When tetragonal Nb$_{3}$VPt$_{6}$Zn$_{2}$ in I4mm is calculated with DFT (PBEsol), the unit cell volume is 357.6 Å³ and the number of formula units Z is 2.